Calculations on trigonal WMo3SSe7 [#156] with r2SCAN+D3(BJ) yield a unit cell volume of 241.7 Å³ and a number of formula units Z of 1.

Calculations on orthorhombic LiTaNb2 [#65] with r²SCAN yield a unit cell volume (Z = 2) of 145.7 Å³ and a volume per atom of 18.21 Å³.

Calculations on monoclinic Ca2Pd2In [#15] with r²SCAN yield a volume of the conventional unit cell (20 atoms) of 458.8 Å³.

With r²SCAN, we obtain for orthorhombic KIrPtSiAs [#44] a conventional cell volume of 216.4 Å³, a number of formula units Z of 2 and a volume per atom of 21.64 Å³.